Sr2CaO3 [P-3m1], at 300 K by r2SCAN meta-GGA => cubic-to-harmonic force ratio in percent at classical thermal displacements 15, four-phonon percentage of the total scattering rate of heat-carrying phonons 7, coherences' conductivity κC as a percentage of total lattice thermal conductivity 3
Ge1 Ti5 [Cmmm] by r2SCAN meta-GGA => net magnetic moment μ 0.00 μB per atom
cubic Ra (110)/W (110) [Im-3m] interface by r2SCAN+rVV10 => interfacial work of separation 1.78 J/m^2, smallest cross-interface atomic separation 3.10 angstrom, V_CPD -2.64 eV
cubic VH₂ (111) contact on cubic SrS (100) by r2SCAN+rVV10 with HSE06 band edges (remark: this method failed a lab check: a barrier's change between two metals on one substrate) => Ec − EF at the interface 1.59 eV, EF − Ev at the interface 1.83 eV